Task: estimate the MS-B86bl result for Na2 Sb1 Sc1 Te4 (space group P2/m).
Answer: unit cell volume (Z = 1) 248.6 Å³

Task: estimate the r2SCAN result for Ba1 Na1 O6 Re1 Ta1 (space group F-43m).
Answer: unit cell volume 510.4 Å³ and number of formula units Z 4